Calculated properties

1. monoclinic yttrium scandium indium nitride (YScIn$_2$N$_4$) (C2/m, No. 12), $\mathrm{Ge_{In}}$ (site 2 of 2), 12.5% Ge: MS1 computed widest band gap in the vicinity of the Fermi level 1.313 eV, computed electronic gap between occupied and empty levels 0.000 eV